Calculated properties

compound & space group & case & theory & remark & result \\
\hline
Y₃Ir₂Pd & P4/mmm, tetragonal & - & WC & doubtful & N(E) within ~0.2 eV of EF 0.489 states/eV per atom \\
Ti4N2PSb & P-6m2 & neutral Sb-on-P antisite, 32-atom cell, from the pure elements & PET-MAD-S 1.6 (machine-learned potential) & - & formation energy 2.84 eV \\
Gd₄Ni₁₃C₄ & Cmmm, orthorhombic & - & r²SCAN & - & nearest-neighbour C–C distance 1.36 Å; nearest-neighbour bond length d(Ni–C) 1.87 Å; nearest-neighbour Ni–Ni distance 2.40 Å; nearest-neighbour bond length d(Gd–Ni) 2.63 Å \\
Mg₂IrIn & I4̄m2, tetragonal & - & r²SCAN & - & EFG Vzz (In) -5.62 ×10²¹ V/m²; EFG asymmetry parameter η at the In site 0.00; In quadrupolar coupling magnitude 105 MHz; highest nuclear quadrupole resonance frequency of indium 17.5 MHz \\
CuBrCl & P2₁/m, monoclinic & lattice parameters set to AgBrCl values & rVV10+SOC & - & N(E) within ~0.2 eV of EF 0.585 states/eV per atom; maximum spin magnetic moment on a single atom 0.375 Bohr magnetons; highest atom-resolved orbital moment mL in absolute value 0.018 Bohr magnetons \\
La₄Bi₂N₂S & C2/m, monoclinic & - & r2SCAN+rVV10 & - & bulk resistivity times mean free path along the axis where the product is largest 513 ×10⁻¹⁶ Ω m² \\
CoPdTeO₆ & P3̄1c, trigonal & - & r2SCAN+U & - & electron effective mass m* 2.70 m_0 \\
glassy O₀.₇₅W₀.₂₅ & - & point defect Nb_{W} & HSE & this method failed its lab check; a learned potential made the glass; the carrier often lies away from the defect & standard deviation over sites of the -1/-2 transition level above the valence band edge 0.22 eV; standard deviation over sites of the -2/-3 transition level above the valence band edge 0.14 eV; standard deviation over sites of the -1/-3 transition level above the valence band edge 0.17 eV \\
MgScSi₆ & P4/mmm, tetragonal & - & SOGGA11 & - & formation energy 0.05 eV per atom \\
HfTaMn₄ & P6̄m2, hexagonal & - & r²SCAN & - & Ta quadrupolar coupling magnitude 867 MHz; highest nuclear quadrupole resonance frequency of tantalum 184 MHz \\
Ca₃N₂ & C2/m, monoclinic & - & r²SCAN & - & volume per atom 17.1 Å3/atom \\
LiAg3Pt2O6 & C2/m & - & r²SCAN & - & formation energy -0.76 eV per atom \\
LaSeF & P63/mmc & (0001) surface, ending in half a plane of LaF over Se, from the bulk band edges & HSE & - & valence band maximum below the vacuum level 4.62 eV \\
VCrFeSi & F-43m & - & r²SCAN & - & Curie temperature TC 623 K; mean-field critical temperature 876 K; Curie-Weiss temperature θCW -1060 K; energy width of the spin-wave spectrum 851 meV \\
zircon-type ScAsO₄ & I4₁/amd, tetragonal & point defect Sc_{As} & r2SCAN with HSE06 band edges & - & number of unpaired electrons (q = +3) 1; number of unpaired electrons (q = +1) 1; number of unpaired electrons (q = 0) 0.00; number of unpaired electrons (q = -2) 0.00 \\
La2(CN2)NCl & Cmmm & at 300 K & r²SCAN & - & lattice contribution to the thermal conductivity along a within one grain of size 100 nm 1.7 W/mK; lattice contribution to the thermal conductivity along b within one grain of size 100 nm 1.8 W/mK; lattice thermal conductivity κL of an individual 100 nm crystallite along the c axis 5.0 W/mK \\
Ca₃B₂N₄ & Pnnm, orthorhombic & - & r²SCAN & - & electron effective mass m* 0.46 m_0 \\
Pd₉AgBi₂ & P4/mmm, tetragonal & - & r²SCAN & - & bulk resistivity times mean free path along the axis where the product is largest 22.9 ×10⁻¹⁶ Ω m² \\
glassy Hf₀.₇₁Y₀.₁₉Si₀.₁O₁.₉₀₅ & - & - & r2SCAN+rVV10 & a learned potential made the glass; this method failed its lab check; its conductivities tend to be low & Allen-Feldman thermal conductivity at 100 K 0.392 W/mK; Allen-Feldman thermal conductivity at 150 K 0.542 W/mK; Allen-Feldman thermal conductivity at 200 K 0.655 W/mK; Allen-Feldman thermal conductivity at 250 K 0.737 W/mK; Allen-Feldman thermal conductivity at 400 K 0.869 W/mK; Allen-Feldman thermal conductivity at 500 K 0.911 W/mK \\
Ca2Hf7O16 & R-3 & Hf on Ca's site, in the growth that favours it most & r2SCAN with HSE06 band edges & - & defect formation energy of the +2 charge state for EF at the valence band edge -7.18 eV \\
Sc₅SbSe₅(100) surface & C2/m, monoclinic & 17.3-Å-thick slab & r²SCAN & - & electron work function 3.72 eV \\
TaGe₂ (0001)/WC (112̄0) interface & - & - & r2SCAN+rVV10 & - & ideal work of separation 3.99 J m⁻²; shortest distance across the interface 2.12 Å; contact potential difference Φ(film) − Φ(substrate) -0.131 eV \\
P42/mnm SnO2(100) on Pnma Ca2Sn(100) & - & - & r2SCAN+rVV10 & - & ideal work of separation 2.71 J m⁻²; shortest distance across the interface 2.10 Å; dipole-induced potential shift at the interface 3.76 eV \\
Mg₃FeAl₉Si₅ & P6̄2m, hexagonal & - & r²SCAN & - & dimensionless electron–phonon coupling (EPC) strength λ 0.44; relative contribution of the three lowest phonon branches to λ 17 %; superconducting transition temperature 0.74 K; anisotropic superconducting transition temperature 0.86 K; McMillan Tc 0.89 K; Allen–Dynes Tc 0.90 K \\
Ti₃NbIn₂ & P3̄m1, trigonal & - & r²SCAN & - & reflectivity for light of wavelength 450 nm 51 %; reflectivity for light of wavelength 550 nm 56 %; reflectivity for light of wavelength 633 nm 58 %; reflectivity for light of wavelength 650 nm 58 % \\
InSnVBr₆ & P312, trigonal & - & r2SCAN+U+rVV10 & - & total magnetic moment per atom 0.00 Bohr magnetons per atom \\
Ba₂AgAu₃As₄ & P4̄m2, tetragonal & - & r²SCAN & metallic, and in good metals electrons carry most of the heat & bulk modulus divided by modulus of rigidity 2.85; P-wave velocity VP 3.46 km s⁻¹; speed of sound (transverse waves) 1.69 km s⁻¹; mean sound speed 1.90 km s⁻¹; Debye temperature (ΘD) 198 K; theoretical minimum κL 0.47 W/mK \\
In₂Ta₄O₁₁ & R3̄c, rhombohedral & - & r²SCAN & - & formation energy -2.69 eV per atom \\
Cu₂SiS₃ & Cmc2₁, orthorhombic & point defect Cu_{Si} & HSE & - & acceptor level (0/-) above Ev 0.30 eV; acceptor level (0/-) below Ec 2.16 eV; double acceptor level (-/2-) above Ev 0.84 eV; double acceptor level (-/2-) below Ec 1.62 eV; triple acceptor level (2-/3-) above Ev 2.00 eV; triple acceptor level (2-/3-) below Ec 0.46 eV \\
NbGe₂ contact on InAlAs₂ (001) & - & - & r2SCAN with HSE06 band edges & this method failed a lab check: a barrier's change between two contacts on one III–V crystal; this method failed a lab check: a barrier's change between two nitrides or other such compounds on Si or Ge & barrier height ΦBn 0.47 eV; barrier height ΦBp 0.89 eV \\
Sc₈NSe₃S₃ & R3̄m, rhombohedral & - & r²SCAN & - & electron occupation of the 3d subshell per scandium atom 1.8; occupied Sc 3d band centre relative to EF -2.70 eV; electron occupation of the 2p subshell per nitrogen atom 4.2; occupied N 2p band centre relative to EF -4.48 eV; electron occupation of the 4p subshell per selenium atom 4.7; occupied Se 4p band centre relative to EF -4.85 eV \\
La₂CdSi₂ & P4/mbm, tetragonal & - & r²SCAN & - & ε″ (interband, 0.5 eV) 18; ε″ (interband, 0.75 eV) 18; ε″ (interband, 1 eV) 19; ε″ (interband, 1.25 eV) 20; ε″ (interband, 1.5 eV) 23; ε″ (interband, 2 eV) 21 \\